DFT results

## N₂SeSr₄ in Cmcm, #63
HSE06 results
calculated minimum direct band gap: 1.46 eV
calculated band gap with SOC: 1.19 eV

## Nb₃Sb₂Te₅ in I4̄3m, #217, missing Nb atom (v_{Nb})
r²SCAN with HSE06 band edges results
remark: further charges may be stable
number of singly occupied orbitals in the +1 charge state: 0.00
number of singly occupied orbitals in the 0 charge state: 1
number of singly occupied orbitals in the -1 charge state: 0.00
number of singly occupied orbitals in the -2 charge state: 1

## Br₆Nd₄S₃ in C2/c, #15
r²SCAN+rVV10 results
remark: 4f levels left out
E above hull: 1 meV/atom
calculated density: 5.32 g/cm^3
observed: density = 5.35 g/cm³ (single crystal, measured density)

## Al₂CaGe₂ in P3̄m1, #164
HSE06 + SOC results
Seebeck coefficient S (undoped, DOS scattering, 300 K): -16 uV/K
Seebeck coefficient S (undoped, DOS scattering, 600 K): -23 uV/K
Seebeck coefficient S (undoped, DOS scattering, 900 K): -32 uV/K

## AgCaSr in C2/m, #12, neutral missing Sr atom (v_{Sr}), Sr-rich
r2SCAN results
energy of formation: 1.6 eV

## NbRuTe in R3̄m, #166
r²SCAN+rVV10 results
elastic shear modulus: 28.3 GPa
elastic modulus: 72.8 GPa
Poisson ratio: 0.29
calculated density: 7.77 g/cm^3
bulk modulus −V(∂P/∂V): 43.3 GPa
AU: 4.9

## BaGaZn in P4/nmm, #129
PBEsol results
average volume per atom: 26 A^3/atom

## Li₅O₅Ta in C2/m, #12
r²SCAN+D3(BJ)-ATM results
average volume per atom: 10 A^3/atom